Simulation summary

Q: What does HSE06 give for zircon-type scandium vanadate (I41/amd)?
A: The unit cell volume (24 atoms) is 279.9 Å³.

Task: estimate the PET-OMAD-S+D3(BJ) (machine-learned potential) result for TeSe3O8 (Pm).
Answer: unit-cell volume (12 atoms) 164.8 Å³

Q: What does r2SCAN+D4 give for LuHI2 (R3m)?
A: The unit-cell volume (hexagonal axes, Z = 3) is 309.1 Å³.

Q: What does r2SCAN+rVV10 give for LiScU2O4Cl8 (C2)?
A: The volume of the unit cell is 742.1 Å³ and the number of atoms in the cell is 32.

Q: What does SevenNet-l3i5 (machine-learned potential) give for calcium acetylide-I?
A: The volume of the unit cell (Z = 2) is 97.04 Å³.

Q: What does r2SCAN give for tetragonal calcium tungsten oxide?
A: The unit cell volume is 314.1 Å³ and the number of atoms in the cell is 24.

Q: What does optB86b-vdW give for ordered ScSb0.5P0.5 (P63/mmc)?
A: The unit cell volume is 172.7 Å³ and the number of atoms in the cell is 8.

Q: What does SCAN give for spinel disodium tungstate?
A: The cell volume V is 735.8 Å³ and the number of atoms in the cell is 56.

Task: estimate the r2SCAN result for SiC (P-4m2).
Answer: unit cell volume (8 atoms) 84.46 Å³

Q: What does MS-B86bl give for MgPt5P (P4/mmm)?
A: The unit cell volume is 104.8 Å³, the number of formula units Z is 1 and the volume per atom is 14.97 Å³.

Task: estimate the r2SCAN result for RbAlTe2 (I4/mcm).
Answer: cell volume 558.6 Å³, number of formula units Z 4 and volume per atom 34.91 Å³

Task: estimate the optB86b-vdW result for As2Se3 (P-3m1).
Answer: cell volume 117.9 Å³ and number of formula units Z 1

Q: What does vdW-DF-cx give for As2OS2 (P4/nmm)?
A: The unit cell volume is 165.3 Å³, the number of formula units Z is 2 and the volume per atom is 16.53 Å³.

Task: estimate the r2SCAN result for CsAgCuF6 (C2/c).
Answer: volume of the unit cell (Z = 4) 588.6 Å³

Task: estimate the GAM result for Rb5CuAs2 (R-3m).
Answer: unit-cell volume (hexagonal axes, 24 atoms) 922.4 Å³

Q: What does WC give for MgCdCu3Ga (P63mc)?
A: The volume of the conventional unit cell is 172.3 Å³, the number of formula units Z is 2 and the volume per atom is 14.36 Å³.

Q: What does r2SCAN give for CdS (P3121)?
A: The volume of the unit cell (Z = 3) is 131.1 Å³ and the volume per atom is 21.85 Å³.

Task: estimate the r2SCAN result for ordered Mg0.5Zn0.5S0.5Se0.5 (R3m).
Answer: conventional cell volume (hexagonal axes, 24 atoms) 546.1 Å³

Q: What does MACE-MPA-0 (machine-learned potential) give for La2RuAlO6 (R-3)?
A: The conventional cell volume (hexagonal axes) is 359.2 Å³ and the number of formula units Z is 3.

Q: What does PBEsol give for YTlTe2 (C2/m)?
A: The cell volume (8 atoms) is 263.6 Å³ and the volume per atom is 32.95 Å³.

Q: What does r2SCAN+rVV10 give for BaBi4O6Cl2 (I4/mmm)?
A: The volume of the unit cell (26 atoms) is 485.7 Å³.

Q: What does r2SCAN give for Cu5AuGa2 (I4/mmm)?
A: The unit cell volume (16 atoms) is 209.2 Å³.

Q: What does r2SCAN+rVV10 give for Cs2KNbPo4 (I-42m)?
A: The unit-cell volume (Z = 2) is 732.5 Å³.

Task: estimate the r2SCAN result for YInS3 (P21/m).
Answer: cell volume V 278.2 Å³, number of atoms in the cell 10 and volume per atom 27.82 Å³

Q: What does r2SCAN give for C40 WAl2?
A: The unit cell volume (9 atoms) is 136.7 Å³.

Q: What does PET-OMat-S (machine-learned potential) give for Al3GaN4 (Pm-3m)?
A: The cell volume V is 70.06 Å³ and the number of formula units Z is 1.

Q: What does PBEsol give for ordered In0.4Al0.6P (R3m)?
A: The cell volume V (hexagonal axes, 30 atoms) is 670.6 Å³ and the volume per atom is 22.35 Å³.

Q: What does r2SCAN+rVV10 give for SiSe2F5 (C2/m)?
A: The unit-cell volume is 248.0 Å³, the number of formula units Z is 2 and the volume per atom is 15.50 Å³.

Task: estimate the PBEsol result for PbSnSSe (R3m).
Answer: cell volume (hexagonal axes, Z = 3) 310.9 Å³ and volume per atom 25.91 Å³

Q: What does PET-OMat-S (machine-learned potential) give for Co2AgCu (P-6m2)?
A: The cell volume (Z = 1) is 52.01 Å³ and the volume per atom is 13.00 Å³.

Q: What does SevenNet-l3i5 (machine-learned potential) give for Heusler TiNi2Ga (Fm-3m)?
A: The unit cell volume is 204.1 Å³ and the number of formula units Z is 4.

Task: estimate the r2SCAN+D3(BJ)-ATM result for Ti3Ir (P4/mmm).
Answer: volume of the unit cell 61.18 Å³ and number of atoms in the cell 4